DFT results

When Y$_{2}$Si$_{3}$ (space group Cmcm, no. 63) is calculated with r2SCAN meta-GGA, the states at the Fermi level is 0.36 per eV per atom.
We ran HSE06 hybrid DFT on a S-on-As antisite in CdGa$_{4}$As$_{4}$S (space group R3m, no. 160) (site 3a at 0 0 0.05) and found that its transition level above valence band (+1/0) is 1.24 eV and its transition level below conduction band (+1/0) is 0.00 eV.